* Zn₃Zr₅ in P4/mmm, No. 123: r²SCAN elastic tensor component C11 150 GPa, elastic tensor component C12 76.8 GPa, elastic tensor component C13 93.8 GPa, elastic tensor component C33 123 GPa, elastic tensor component C44 78.1 GPa, elastic tensor component C66 43.1 GPa